First-principles data

According to the study of a defect in HSE06 (with r2SCAN's lattice and size correction), the point defect V$_\text{N}$ in MgAl$_2$GeN$_4$ in I-42m has an E$_A$ − E$_{VBM}$ of the defect (HSE06) of 4.05 eV, a depth of the deepest anion vacancy level from the nearest band edge (HSE06) of 1.12 eV and a donor level below the CBM (HSE06) of 1.12 eV.